DFT results

According to PBEsol+U, Li₂BaCrO₄ in I4̄2m, #121 (+−+− spin arrangement) has a largest atomic spin magnetic moment of 1.536 μB and an energy relative to the ferromagnetically initialized state of -0.259 meV per Cr atom.
At the LDA level, MnSb4Se7 in C2/m (remark: not the ground state; doubtful: the moment doesn't fit the electron count, so bands are partly filled on this k-mesh) shows a largest atomic spin magnetic moment of 4.052 μB.
At the HSE06 level, DyMn₂O₆ in P3̄1m, #162 shows a largest atomic spin magnetic moment of 5.391 μB.
According to PBEsol, a (001) slab of alpha-PbCl2-type manganese difluoride (3.4-Å-thick slab) (remark: not the ground state) has a largest atomic spin magnetic moment of 4.308 μB.
According to rev-vdW-DF2, Ge₂MnSe₄ in C2/m, #12 (up-up-down magnetic order) has a largest atomic spin magnetic moment of 3.113 μB, a N(E) within ~0.4 eV of E_F of 0.413 states/eV per atom and a degree of spin polarisation around E_F of -13.78 %.
At the r2SCAN+SOC level, ErCoAg in Imma, #74 shows a largest atomic spin magnetic moment of 2.610 μB and a magnitude of the largest atomic orbital magnetic moment of 1.043 μB.
At the r²SCAN level, NpOSe in P4/nmm, #129 shows a largest atomic spin magnetic moment of 3.183 μB.
According to PBEsol, Cs2PuCl6 in P-3m1 (+0.8% biaxial strain in the (11-20) plane) has a largest atomic spin magnetic moment of 3.954 μB, a strain-induced change in total energy of 0.305 meV atom⁻¹ and an average of the two in-plane principal stresses (tension taken as positive) of 0.188 GPa.
According to r2SCAN+rVV10, C10H24N2NiO6 in C2 has a largest atomic spin magnetic moment of 1.688 μB.
Experimentally, RbVBr3 (P63/mmc) has an ordered moment of 1.53 μB (for V, neutron diffraction). At the WC level, RbVBr₃ in P6₃/mmc, #194 shows a largest atomic spin magnetic moment of 2.535 μB.
According to PBEsol, BaCaMnO4 in I4mm (+1% uniaxial strain along [001]) has a largest atomic spin magnetic moment of 2.361 μB, a strain-induced change in total energy of 0.379 meV atom⁻¹ and a uniaxial stress (+ tensile, − compressive) of 0.905 GPa.
According to HSE06, LaGd2Al3Te6 in P1 has a largest atomic spin magnetic moment of 6.907 μB.
In the lab, Li2CuO2 (Immm) shows an ordered moment of 0.92 μB (for Cu, very low temperature). According to r2SCAN+D4, lithium cuprate (Li₂CuO₂) in C2/m, #12 has a largest atomic spin magnetic moment of 0.637 μB.
According to r2SCAN+SOC, a neutral vacancy on the hydrogen sublattice (14-fold site) in EuMg₂H₆ in P4/mmm, #123 (36-atom host supercell) has a largest atomic spin magnetic moment of 6.548 μB and a magnitude of the largest atomic orbital magnetic moment of 0.142 μB.
In experiments on Ni2GeO4 (cubic, Fd-3m) at ambient pressure, the ordered moment is 2.2 μB (for Ni, 4.2 K). According to PBEsol, spinel nickel germanate (under an applied pressure of 16 GPa) has a largest atomic spin magnetic moment of 1.551 μB.
At the WC level, LiCrSe₂ in P3̄m1, #164 shows a largest atomic spin magnetic moment of 2.760 μB, a MAE (positive for easy axis) of 0.007 meV atom⁻¹, a volumetric magnetocrystalline anisotropy K_mc (positive for easy axis, negative for easy plane) of 0.067 MJ/m³ and an element-resolved orbital moment for the most magnetic element of 0.002 μB.